Calculated properties

| Compound | Space group | Functional | Remark | Mixing enthalpy with respect to I41md TaP and I41md TaAs [meV/atom] |
|---|---|---|---|---|
| Ta<sub>2</sub>AsP | Pc | r2SCAN meta-GGA | doubtful: it includes the strain energy of another functional's geometry | 19.08 |